crystal, space group, method, result
Al2PAs, P3m1, GFN1-xTB (tight binding), unit-cell volume 171.9 Å³; number of formula units Z 2; volume per atom 21.48 Å³
BaGa2Si2O8, C2/c, B3LYP, unit-cell volume (Z = 8) 1580 Å³